{"formula": "rhombohedral ordered Mg0.8Hg0.2S", "sg": "R3m", "xc": "DFT-r2SCAN", "remark": "doubtful", "c-axis component of the lattice thermal conductivity tensor at room temperature [W m-1 K-1]": 0.955}